DFT results

At the r2SCAN+SOC level, hole carriers in orthorhombic TaNiP (Pnma) (remark: The undoped crystal's own electrons and holes change the coefficient by 10 μV/K or more up to 10²¹ per cm³ at 300 K, up to 10²¹ at 600 K and up to 10²¹ at 900 K, and the second set's often at heavier doping and lower temperature too. Those values hang on the overlap, and on giving electrons and holes the same relaxation time. r2SCAN can close a real gap. HSE06 gives these bands no gap) shows a S (300 K, doping 1e+18 cm⁻³) of 23 μV K⁻¹, a S (300 K, doping 1e+19 cm⁻³) of 24 μV K⁻¹, a S (300 K, doping 1e+20 cm⁻³) of 30 μV K⁻¹ and a S (300 K, doping 1e+21 cm⁻³) of 41 μV K⁻¹.